formula & symmetry & system & method & result \\
\hline
rhombohedral F$_{3}$MoO$_{3}$Tl$_{3}$ & R3, No. 146 & - & r²SCAN shifted to the HSE06 gap & refractive index n (λ → ∞) 2.07; electronic contribution to the dielectric constant 4.30; n(589 nm) 2.15; optical birefringence (λ → ∞) 0.134; Δn(589 nm) 0.157; Abbe coefficient 19 \\
In4P2AsSb & P3m1 & (11-20) surface, 4.3 Å film & DFT-PBEsol & computed minimum direct energy gap 1.696 eV \\